First-principles data

We ran r²SCAN+rVV10 on KLaF4 (I41/amd) and found that its unit-cell volume (24 atoms) is 401.5 Å³.
When TiRuO4 (Cmmm) is calculated with r2SCAN, the unit-cell volume is 126.8 Å³ and the number of formula units Z is 2.